Compound  Symmetry  Theory  Result
tetragonal RhVMg  I4/mmm, tetragonal  DFT-r2SCAN  V 3d projected DOS at the Fermi level (states/eV per V atom) 0.62; Rh 4d projected DOS at the Fermi level (states/eV per Rh atom) 0.27
tetragonal CuThPO  P4/nmm, tetragonal  DFT-r2SCAN  Th 6d projected DOS at the Fermi level (states/eV per Th atom) 0.026; Th 5f projected DOS at the Fermi level (states/eV per Th atom) 0.024; Cu 3d projected DOS at the Fermi level (states/eV per Cu atom) 0.025; P 3p projected DOS at the Fermi level (states/eV per P atom) 0.050; O 2p projected DOS at the Fermi level (states/eV per O atom) 0.003
monoclinic Ta3Sc2Ge4  P2_1/c, monoclinic  DFT-r2SCAN  Sc 3d projected DOS at the Fermi level (states/eV per Sc atom) 0.48; Ta 5d projected DOS at the Fermi level (states/eV per Ta atom) 0.63; Ge 4s projected DOS at the Fermi level (states/eV per Ge atom) 0.006; Ge 4p projected DOS at the Fermi level (states/eV per Ge atom) 0.10
TiV2Rh9  P4/mmm  DFT-r2SCAN  Ti 3d projected DOS at the Fermi level (states/eV per Ti atom) 0.32; V 3d projected DOS at the Fermi level (states/eV per V atom) 0.52; Rh 4d projected DOS at the Fermi level (states/eV per Rh atom) 0.50
tetragonal AgCuSrGe2  I-4m2, tetragonal  DFT-r2SCAN  Sr 4d projected DOS at the Fermi level (states/eV per Sr atom) 0.26; Cu 3d projected DOS at the Fermi level (states/eV per Cu atom) 0.13; Ag 4d projected DOS at the Fermi level (states/eV per Ag atom) 0.079; Ge 4s projected DOS at the Fermi level (states/eV per Ge atom) 0.038; Ge 4p projected DOS at the Fermi level (states/eV per Ge atom) 0.41
orthorhombic CuPt2Ge  Fmmm, orthorhombic  DFT-r2SCAN  Pt 5d projected DOS at the Fermi level (states/eV per Pt atom) 0.22; Cu 3d projected DOS at the Fermi level (states/eV per Cu atom) 0.12; Ge 4s projected DOS at the Fermi level (states/eV per Ge atom) 0.056; Ge 4p projected DOS at the Fermi level (states/eV per Ge atom) 0.27
monoclinic Cu3ZrSc  C2/m, monoclinic  DFT-r2SCAN  Sc 3d projected DOS at the Fermi level (states/eV per Sc atom) 0.52; Zr 4d projected DOS at the Fermi level (states/eV per Zr atom) 0.97; Cu 3d projected DOS at the Fermi level (states/eV per Cu atom) 0.076
CePtZn  Pnma  DFT-r2SCAN  Ce 5d projected DOS at the Fermi level (states/eV per Ce atom) 0.96; Ce 4f projected DOS at the Fermi level (states/eV per Ce atom) 2.56; Pt 5d projected DOS at the Fermi level (states/eV per Pt atom) 0.14; Zn 3d projected DOS at the Fermi level (states/eV per Zn atom) 0.010
tetragonal SnIn3Mg12  P4/mmm, tetragonal  DFT-r2SCAN  In 5s projected DOS at the Fermi level (states/eV per In atom) 0.059; In 5p projected DOS at the Fermi level (states/eV per In atom) 0.69; Sn 5s projected DOS at the Fermi level (states/eV per Sn atom) 0.039; Sn 5p projected DOS at the Fermi level (states/eV per Sn atom) 0.44
tetragonal Ru4FeTi3  P4/mmm, tetragonal  DFT-r2SCAN  Ti 3d projected DOS at the Fermi level (states/eV per Ti atom) 0.26; Fe 3d projected DOS at the Fermi level (states/eV per Fe atom) 0.20; Ru 4d projected DOS at the Fermi level (states/eV per Ru atom) 0.21
orthorhombic PtNb5Ta6  Immm, orthorhombic  DFT-r2SCAN  Ta 5d projected DOS at the Fermi level (states/eV per Ta atom) 0.72; Nb 4d projected DOS at the Fermi level (states/eV per Nb atom) 0.91; Pt 5d projected DOS at the Fermi level (states/eV per Pt atom) 0.18
monoclinic CoY2Ca  C2/m, monoclinic  DFT-r2SCAN  Ca 3d projected DOS at the Fermi level (states/eV per Ca atom) 0.68; Y 4d projected DOS at the Fermi level (states/eV per Y atom) 0.75; Co 3d projected DOS at the Fermi level (states/eV per Co atom) 0.26